{"compound": "zinc-blende ZnS", "method": "r2SCAN+rVV10", "mean refractive index change per unit pressure [10⁻³ per GPa]": 0.53, "maximum stress-optic coefficient [per TPa]": 18.83, "maximum acousto-optical figure of merit n⁶p²/(ρv³) for longitudinal sound waves [10⁻¹⁵ s³/kg]": 2.00, "largest Brillouin scattering figure of merit n⁷p²/ρv [10⁻⁹ m² s/kg]": 75.7}